DFT results

At the r2SCAN meta-GGA level, BeSr2N2 (I4/mmm) shows a lowest optical-branch frequency at the BZ center (negative for an imaginary mode) of 110.1 cm⁻¹, a lattice thermal conductivity at 300 K, averaged over x, y and z of 8.188 W/m·K, a lattice thermal conductivity perpendicular to the c axis at 300 K of 8.412 W/m·K, a lattice thermal conductivity in the c direction at 300 K of 7.739 W/m·K and a lattice thermal conductivity (κxx + κyy + κzz)/3 at 300 K with one isotope per element of 8.216 W/m·K.
According to r2SCAN meta-GGA, Zn3RhBa2 (Fmmm) has an ε2^inter(0.5 eV) of 43, an ε2^inter(0.75 eV) of 34, an ε2^inter(1 eV) of 27, an ε2^inter(1.25 eV) of 22, an ε2^inter(1.5 eV) of 17 and an ε2^inter(2 eV) of 14.
At the r2SCAN+rVV10 level, NbAsSe5 (P21/m) (remark: metallic, and in good metals electrons carry most of the heat) shows a Pugh ratio (K/G) of 1.60, a longitudinal sound velocity of 3.24 km/s, a transverse sound velocity of 1.89 km/s, a Debye velocity of 2.10 km/s, a ΘD of 220 K and a κ_min of 0.49 W/m·K.
According to r2SCAN meta-GGA, Ni9AlB8 (Cmcm) has an aluminum electric field gradient (Vzz) of 1.08 ×10²¹ V/m², an EFG asymmetry parameter η at the Al site of 0.02, an Al quadrupolar coupling constant CQ (absolute value) of 3.83 MHz and a frequency of the uppermost Al NQR line of 1.15 MHz.
According to r2SCAN+rVV10, GdKTe2 (R-3m) has a mean K Bader volume of 22.2 Å^3, a mean Gd Bader volume of 19.0 Å^3 and a mean Te Bader volume of 50.4 Å^3.
According to r2SCAN+rVV10 shifted to the HSE06 gap, Ba5O4(OH)2 (P-3m1) has a direct absorption edge (α = 1 μm⁻¹) of 3.87 eV, a theoretical energy difference ΔE (absorption onset minus band gap) of 0.21 eV, a direct absorption edge (α = 10 μm⁻¹) of 4.97 eV, a direct absorption coefficient at 589 nm of 0.00 per μm and an ideal solar cell efficiency for a 0.5 μm thick absorber with direct absorption only of 0.1 %.
At the r2SCAN meta-GGA level, HfCaSi2O7 (C2) (at 600 K) shows a wavenumber below which vibrational modes carry 50% of the heat current of 85 cm⁻¹ and a wavenumber below which vibrational modes carry 90% of the heat current of 476 cm⁻¹.
At the r2SCAN meta-GGA level, InCa2N (R-3m) shows a hyperbolic bandwidth of 1.99 eV and a mean ε2 over 800–2500 nm (interband only, no Drude term) of 14.
At the r2SCAN+rVV10 level, In4As3Te (I-42m) shows a density of states at the Fermi energy including spin-orbit interaction of 0.30 per eV per atom.
According to HSE06 + spin-orbit coupling, the Al0.5625Ga0.4375Sb/InAs heterojunction, coherently strained to (001)-oriented InAs has a band offset CBM(second layer) − CBM(first layer) of -1.322 eV, a band offset VBM(first layer) − VBM(second layer) of 0.398 eV, a theoretical band gap of the first layer of 1.224 eV and a theoretical band gap of the second layer of 0.300 eV.
At the r2SCAN+rVV10 level, BiCa2Li2Sb (P-6m2) shows a conduction-band effective mass of 0.42 m_e.
At the r2SCAN with HSE06 band edges level, Cl_O in Hg2SrO2Cl2 (P2_1/c) (site 4e at 0.33 0.08 1.0, in equilibrium with the phases into which the crystal would decompose) shows an energy of formation for net charge -1 with the electron chemical potential at the VBM of 3.93 eV.
According to DFT-LDA, AlGaInBSb4 (P222) (remark: doubtful: it includes the strain energy of another functional's geometry) has a Ga2AlBSb4–In2AlBSb4 mixing energy (P-42m endmembers as reference) of 7.525 meV/atom.
At the rMS-RPBEl level, Ac2SiI2 (P-3m1) (-2% biaxial strain in the (0001) plane) shows a conduction-band effective mass of 0.29 m_e.
At the r2SCAN+rVV10 level, MgLiBrCl2 (P2_1/m) shows a Mg quadrupolar coupling constant CQ (absolute value) of 2.30 MHz, a frequency of the uppermost Mg NQR line of 0.643 MHz, a bromine electric field gradient (Vzz) of -10.2 ×10²¹ V/m², an EFG asymmetry parameter η at the Br site of 0.07, a Br quadrupolar coupling constant CQ (absolute value) of 75.8 MHz and a frequency of the uppermost Br NQR line of 37.9 MHz.
At the r2SCAN meta-GGA level, CuHf3 (Pm-3n) shows a plasma frequency of 4.05 eV, a root-mean-square Fermi velocity of 3.39 ×10⁵ m/s and a product of electrical resistivity ρ and carrier mean free path λ of 12.2 ×10⁻¹⁶ Ω m².
At the r2SCAN meta-GGA level, AgCa2Si3 (Fmmm) shows a density of 3.51 g/cm3, an energy relative to the most stable decomposition products of -78 meV/atom, a cohesive energy of 4.02 eV atom⁻¹ and a Fermi-level density of states of 0.13 per eV per atom.
At the HSE06 hybrid DFT level, AgCs2F6 (I4/mmm) shows a theoretical electronic band gap of 1.98 eV.
According to r2SCAN + spin-orbit coupling, holes in ErB2C2 (P4/mbm) (remark: The undoped crystal's own electrons and holes change the coefficient by 10 μV/K or more up to 10²¹ per cm³ at 300 K, up to 10²¹ at 600 K and up to 10²¹ at 900 K, and the second set's often at heavier doping and lower temperature too. Those values, of which some even have their sign reversed, hang on the overlap, and on giving electrons and holes the same relaxation time. r2SCAN can close a real gap. In the DFT code and without spin-orbit coupling, HSE06 gives these bands no gap) has a S (300 K, doping 1e+18 cm⁻³) of -6 uV/K, a S (300 K, doping 1e+19 cm⁻³) of -6 uV/K, a S (300 K, doping 1e+20 cm⁻³) of -6 uV/K and a S (300 K, doping 1e+21 cm⁻³) of -7 uV/K.
According to r2SCAN+U+rVV10, V2Cs3Cl9 (P6_3/mmc) (at 300 K) has a frequency at 50% cumulative lattice thermal conductivity for 100 nm grains of 28 cm⁻¹ and a frequency at 90% cumulative lattice thermal conductivity for 100 nm grains of 65 cm⁻¹.
According to r2SCAN meta-GGA, Co3CaSi2 (Imma) has a modulus of rigidity (G) of 94 GPa and a tensile modulus of 231 GPa.
At the rVV10 level, a 2D slab of In6TeS2Se3 (Cm) (2 layers) shows a cleavage energy of 0.34 J/m^2.
At the r2SCAN meta-GGA level, Rh3InSr2O8 (R3m) shows a highest lattice vibrational frequency of 622 cm⁻¹, a frequency of the uppermost LO branch as q → 0 of 622 cm⁻¹, a mean vibrational frequency of 340 cm⁻¹, a first-moment Debye temperature of 652 K, a maximum phonon gap width Δω_max of 17 cm⁻¹ and a zero-point vibrational energy (ZPVE) of 63.2 meV/atom.
According to HSE06 hybrid DFT, ZnIr2Mg3Si2 (P3m1) has a theoretical electronic band gap of 0.00 eV.
According to r2SCAN+rVV10, an orthorhombic SrSn(010)/orthorhombic CuTe(001) stack has a W_sep of 0.89 J/m^2, a minimum atom–atom distance between film and substrate of 3.20 Å and a contact potential of -2.57 eV.
At the r2SCAN meta-GGA level, Sn5O10P2 (P-1) shows a V/N of 17.5 Å³ per atom.
At the r2SCAN+rVV10 with HSE06 band edges level, the tetragonal CuAl2(101)/cubic Ca3BiN(100) interface (remark: this method failed a lab check: a barrier's change between two metals on one substrate) shows a barrier height ΦBn of 0.63 eV.
According to r2SCAN meta-GGA, GaMo4Te4Se4 (F-43m) has a depth of the opposite-spin VBM below the overall VBM of 0.01 eV and an opposite-spin conduction band edge above the CBM of 0.83 eV.
According to BEEF-vdW, Se substituting for Al in β-Al2TiO5 (Cmcm) (1 in 12) has a net spin magnetisation per cell of 0.999 Bohr magnetons and a maximum spin magnetic moment on a single atom of 0.392 Bohr magnetons.
According to DFT (PBEsol), Au2TiCaGe (I-4m2) (remark: without LO-TO splitting) has a top zone-centre optical mode of 226 cm⁻¹.
According to r2SCAN meta-GGA, chalcopyrite GaAgS2 (I-42d) has an absorption edge at α = 10 μm⁻¹ of 2.958 eV, a reflectance R at λ = 589 nm of 22.22 %, an index of refraction n for 589 nm light of 2.775, an imaginary refractive index (589 nm) of 0.142, an index of refraction n for 193 nm light of 2.584 and an imaginary refractive index (193 nm) of 1.562. Experimentally, it has a refractive index of 2.32 (chalcopyrite).
At the r2SCAN+rVV10 level, Bi2AgCsO4 (C2/m) shows an effective mass of holes in a direction inclined at 26° to [101] of 0.92 m_e, an effective mass of holes in the b direction of 2.7 m_e and an effective mass of holes in a direction inclined at 19° to [10−1] of 4.8 m_e.